rhombohedral ZrTaNb₂N₄ [R3̄m, no. 166]
functional: DFT (PBEsol)
conventional cell volume (hexagonal axes): 258.8 Å³
number of formula units Z: 3
volume per atom: 10.78 Å³

Li2TaNbO6 [C2/m]
functional: PBE+U
conventional cell volume: 504.4 Å³
number of atoms in the cell: 40